At the r2SCAN level, cubic tantalum nitride shows an ε′(633 nm) of -30 and an absorptive part ε_2 of the complex permittivity for 633 nm light of 6.1. According to r2SCAN, Ca7Sn2GeN2 [Cmmm, orthorhombic] has a per-atom electron population of the occupied Ge(4p) states of 4.4, a Ge 4p-band center vs. E_F (occupied states) of -1.28 eV, a per-atom electron population of the occupied N(2p) states of 4.9 and a N 2p-band center vs. E_F (occupied states) of -2.33 eV. According to r2SCAN+SOC, p-type transport in C5H8LiNO4 [P1, triclinic] (remark: The holes are so heavy that they may hop rather than move in bands, which the calculation assumes) has a Seebeck coefficient α for a doping density of 1e+18/cm³ at room temperature of 706 uV/K, a Seebeck coefficient α for a doping density of 1e+19/cm³ at room temperature of 508 uV/K, a Seebeck coefficient α for a doping density of 1e+20/cm³ at room temperature of 310 uV/K and a Seebeck coefficient α for a doping density of 1e+21/cm³ at room temperature of 121 uV/K. According to r2SCAN, Sr2Cu2Ag [Immm, orthorhombic] has an abs(C_Q) for Cu of 27.7 MHz, a highest Cu NQR frequency of 14.3 MHz, a V_zz at the Ag nucleus of 8.53 ×10²¹ V/m² and a quadrupole asymmetry parameter for silver of 0.70. According to HSE06, the (100) surface of PtGeSe [Pca21] (ending in GeSe over Pt, from the bulk band edges) has a surface electron affinity of 4.84 eV. At the MACE-MPA-0 (machine-learned potential) level, FeIr8 [I4/mmm] shows an E_f of -0.02 eV/atom. At the r2SCAN shifted to the HSE06 gap level, K2PbHgO4 [P2/m, monoclinic] shows a long-wavelength refractive index of 2.11, an ε_∞ of 4.47, a real refractive index (589 nm) of 2.25, a long-wavelength birefringence of 0.157, a birefringence at 589 nm of 0.198 and a direct optical absorption onset E_onset at 1 μm⁻¹ of 2.10 eV. According to r2SCAN, MnAu6In [P4/mmm, tetragonal] has a magnitude of the Mn spin magnetic moment with spin-orbit coupling of 4.38 μB. At the r2SCAN level, UPt5 [F-43m, cubic] shows a magnetic moment per atom of 0.00 μB per atom. At the r2SCAN level, the (111) dicobalt phosphide surface [Pnma, orthorhombic] shows a vacuum work function of 4.69 eV. At the r2SCAN+rVV10 level, tetragonal Ti5Si4 (100) on orthorhombic Cu2GeTe3 (010) shows a work of separation per unit area of 2.07 J/m², a shortest film–substrate distance of 2.31 Å and a Φ(Ti5Si4) − Φ(Cu2GeTe3) of -0.817 eV. At the r2SCAN level, MgZn6Ga2 [Immm, orthorhombic] shows an average atomic basin volume of magnesium from Bader analysis of 6.5 Å³, an average atomic basin volume of zinc from Bader analysis of 17.6 Å³ and an average atomic basin volume of gallium from Bader analysis of 17.1 Å³. According to HSE06+SOC, electron carriers in Cu2CdSiS4 [I-42m, tetragonal] has a Seebeck coefficient α for a doping density of 1e+18/cm³ at room temperature of -305 uV/K, a Seebeck coefficient α for a doping density of 1e+19/cm³ at room temperature of -130 uV/K and a Seebeck coefficient α for a doping density of 1e+20/cm³ at room temperature of -35 uV/K. According to LDA, Nb2Mo5 [C2/m, monoclinic] (+3% biaxial strain in the (001) plane) has a density of states within about 0.2 eV of the Fermi energy of 0.542 states/eV per atom. At the r2SCAN level, Hf5VC3 [C2/m, monoclinic] shows a G of 104 GPa and a modulus of elasticity of 262 GPa. At the r2SCAN level, V5Ge3B [P63/mcm] (no spin) shows a D_calc of 7.09 g/cc, an E_coh of 5.08 eV/atom and a total density of states (TDOS) at E_F of 0.631 per eV per atom.